First-principles data

Crystal, Symmetry, Method, Result
ZrTa3Si4Te4, I4mm, rVV10, volume of the conventional unit cell 531.0 Å³; number of formula units Z 2
Zn₃CdTe₄, P-43m, PBEsol, cell volume 236.1 Å³; number of formula units Z 1
GeBi₂SeTe₃, R3m, vdW-DF-C09, "conventional cell volume (hexagonal axes, Z = 3) 650.6 Å³"
ordered W₀.₇₅Mo₀.₂₅S₂, Cm, PET-MAD-S 1.6+D3(BJ) (machine-learned potential), unit cell volume (24 atoms) 428.0 Å³
La2Pd2ZnSn, Pc, r2SCAN, volume of the unit cell (Z = 2) 286.5 Å³
ZnAgSb, F-43m, PBEsol, cell volume V (Z = 4) 255.8 Å³
Ag₂SiS₃, Cmc2₁, r2SCAN, volume of the conventional unit cell (24 atoms) 511.5 Å³; volume per atom 21.31 Å³
ferroelectric LiNbO₃, R3c, PET-MAD-S 1.6 (machine-learned potential), "cell volume (hexagonal axes, 30 atoms) 316.0 Å³; volume per atom 10.53 Å³"
LiMgMn2S4, Imma, r2SCAN, unit cell volume 543.0 Å³; number of formula units Z 4; volume per atom 16.97 Å³
double perovskite Cs2NaScBr6, Fm-3m, HSE06, unit cell volume (Z = 4) 1400 Å³
LaMnRuP₂, I-4m2, PBEsol, volume of the unit cell (10 atoms) 161.5 Å³
Sc₅Pt₂₆Bi₁₀, I4, r2SCAN, unit cell volume (Z = 2) 1706 Å³
Ti₄WRu₃, P4/mmm, mBEEF, conventional cell volume 116.9 Å³; number of formula units Z 1
Fe₆CoPd₅, Immm, PBEsol, unit cell volume 307.7 Å³; number of formula units Z 2; volume per atom 12.82 Å³
ordered Cs₀.₈Rb₀.₂F, I4/m, r2SCAN, unit-cell volume 524.2 Å³; number of atoms in the cell 20
Ca₃Ga(BO₃)₃, R-3, r2SCAN, unit-cell volume (hexagonal axes) 1008 Å³; number of atoms in the cell 96; volume per atom 10.50 Å³
InSbPAs, Pmm2, MACE-MPA-0 (machine-learned potential), volume of the unit cell 93.34 Å³; number of atoms in the cell 4
Cs2PtTe2, Cmcm, optB86b-vdW, unit-cell volume (20 atoms) 752.8 Å³; volume per atom 37.64 Å³
Ir₂CuAl, P4mm, LDA, unit cell volume 51.71 Å³; number of formula units Z 1; volume per atom 12.93 Å³
Ge3Hf3N8, Pm, PBEsol, cell volume V (14 atoms) 200.9 Å³
TmHO, F-43m, r2SCAN, cell volume V 137.6 Å³; number of formula units Z 4
Ti₆Fe₄ZnIn, I4/mmm, N12, unit cell volume (Z = 2) 333.9 Å³; volume per atom 13.91 Å³
CsLaZr₂Se₆, P-6m2, PBEsol, conventional cell volume (Z = 1) 263.5 Å³; volume per atom 26.35 Å³
ZrFe₄Si₂, Pnnm, r2SCAN, volume of the conventional unit cell 188.0 Å³; number of formula units Z 2
BeZnS2, P-4m2, PBEsol, unit cell volume (Z = 1) 66.22 Å³
Nb₅Ga₄, P6₃/mcm, PBE, cell volume V 302.4 Å³; number of atoms in the cell 18
Sc₇WN₉, R3, LDA, "unit cell volume (hexagonal axes, 51 atoms) 566.6 Å³; volume per atom 11.11 Å³"
ScCu₃Ga₂, P6₃/mmc, r2SCAN, cell volume V 173.0 Å³; number of atoms in the cell 12; volume per atom 14.42 Å³
Zr₆RuBi₂, P-62m, r2SCAN, cell volume (9 atoms) 203.2 Å³
Ta₆NiPt, Pm-3, r2SCAN, conventional cell volume 134.0 Å³; number of formula units Z 1
Zn₃CdO₄, Pmmm, LDA, unit cell volume 80.87 Å³; number of formula units Z 1; volume per atom 10.11 Å³
RhCo₂Fe₉, P4/mmm, r2SCAN, cell volume (12 atoms) 123.3 Å³